Computed values

Within PET-OMat-S (machine-learned potential), orthorhombic Hf4Co (Ibam, orthorhombic) is found to have a unit cell volume (Z = 4) of 399.1 Å³ and a volume per atom of 19.96 Å³. monoclinic Na2SnCAsO7 (P21/m, monoclinic) was studied in MACE-MPA-0 (machine-learned potential), where its unit cell volume equals 362.1 Å³ and its number of formula units Z equals 2.